Calculated properties

AgSn<sub>2</sub> (space group P6/mmm, hexagonal) by GGA-PBE → volume of the unit cell 74.63 Å³, number of formula units Z 1
BaSrPI (space group R3m, rhombohedral) by r²SCAN → volume of the unit cell (hexagonal axes, Z = 3) 452.5 Å³, volume per atom 37.71 Å³